{"formula": "Y3Rh9Sn3Si2", "sg": "#189", "case": "n-type carriers", "xc": "r2SCAN + SOC", "remark": "The undoped crystal's own electrons and holes change the coefficient by 10 μV/K or more up to 10²¹ per cm³ at 300 K, up to 10²¹ at 600 K and up to 10²¹ at 900 K, and the second set's often at heavier doping and lower temperature too. Those values hang on the overlap, and on giving electrons and holes the same relaxation time. HSE06 gives these bands no gap", "Seebeck coefficient at 600 K (doping 1e+18 per cm³) [μV/K]": -11, "Seebeck coefficient at 600 K (doping 1e+19 per cm³) [μV/K]": -11, "Seebeck coefficient at 600 K (doping 1e+20 per cm³) [μV/K]": -13, "Seebeck coefficient at 600 K (doping 1e+21 per cm³) [μV/K]": -25}
{"formula": "Ba3ThSe7", "sg": "Imm2", "case": "holes", "xc": "r2SCAN + SOC", "remark": "The undoped crystal's own electrons and holes change the coefficient by 10 μV/K or more up to 10¹⁹ per cm³ at 900 K, and the second set's often at heavier doping and lower temperature too. Those values hang on the gap, and on giving electrons and holes the same relaxation time. r2SCAN usually makes a gap too narrow. HSE06 gives these bands a gap of 1.72 eV", "Seebeck coefficient at 600 K (doping 1e+18 per cm³) [μV/K]": 710, "Seebeck coefficient at 600 K (doping 1e+19 per cm³) [μV/K]": 512, "Seebeck coefficient at 600 K (doping 1e+20 per cm³) [μV/K]": 316, "Seebeck coefficient at 600 K (doping 1e+21 per cm³) [μV/K]": 129}
{"formula": "Na2MgAlF7", "sg": "#74", "case": "n-type carriers", "xc": "r2SCAN + SOC", "Seebeck coefficient at 600 K (doping 1e+18 per cm³) [μV/K]": -512, "Seebeck coefficient at 600 K (doping 1e+19 per cm³) [μV/K]": -316, "Seebeck coefficient at 600 K (doping 1e+20 per cm³) [μV/K]": -138}
{"formula": "Mg2B24C", "sg": "P-4n2", "case": "electrons", "xc": "r2SCAN + SOC", "Seebeck coefficient at 600 K (doping 1e+18 per cm³) [μV/K]": -556, "Seebeck coefficient at 600 K (doping 1e+19 per cm³) [μV/K]": -360, "Seebeck coefficient at 600 K (doping 1e+20 per cm³) [μV/K]": -181, "Seebeck coefficient at 600 K (doping 1e+21 per cm³) [μV/K]": -74}
{"formula": "Pb3O4", "sg": "P42/mbc", "case": "electrons", "xc": "r2SCAN + SOC", "Seebeck coefficient at 600 K (doping 1e+18 per cm³) [μV/K]": -466, "Seebeck coefficient at 600 K (doping 1e+19 per cm³) [μV/K]": -272, "Seebeck coefficient at 600 K (doping 1e+20 per cm³) [μV/K]": -109}
{"formula": "cubic double perovskite Ba2YTaO6", "case": "hole carriers", "xc": "HSE06 + SOC", "Seebeck coefficient at 600 K (doping 1e+18 per cm³) [μV/K]": 816, "Seebeck coefficient at 600 K (doping 1e+19 per cm³) [μV/K]": 618, "Seebeck coefficient at 600 K (doping 1e+20 per cm³) [μV/K]": 419, "Seebeck coefficient at 600 K (doping 1e+21 per cm³) [μV/K]": 223}
{"formula": "TaMoN", "sg": "#129", "case": "n-type carriers", "xc": "r2SCAN + SOC", "remark": "The undoped crystal's own electrons and holes change the coefficient by 10 μV/K or more up to 10²¹ per cm³ at 300 K, up to 10²¹ at 600 K and up to 10²¹ at 900 K, and the second set's often at heavier doping and lower temperature too. Those values, of which some even have their sign reversed, hang on the overlap, and on giving electrons and holes the same relaxation time. r2SCAN can close a real gap. HSE06 gives these bands no gap", "Seebeck coefficient at 600 K (doping 1e+18 per cm³) [μV/K]": 4, "Seebeck coefficient at 600 K (doping 1e+19 per cm³) [μV/K]": 4, "Seebeck coefficient at 600 K (doping 1e+20 per cm³) [μV/K]": 5, "Seebeck coefficient at 600 K (doping 1e+21 per cm³) [μV/K]": 8}
{"formula": "BaHfN2", "sg": "#129", "case": "hole carriers", "xc": "r2SCAN + SOC", "Seebeck coefficient at 600 K (doping 1e+18 per cm³) [μV/K]": 696, "Seebeck coefficient at 600 K (doping 1e+19 per cm³) [μV/K]": 499, "Seebeck coefficient at 600 K (doping 1e+20 per cm³) [μV/K]": 309, "Seebeck coefficient at 600 K (doping 1e+21 per cm³) [μV/K]": 144}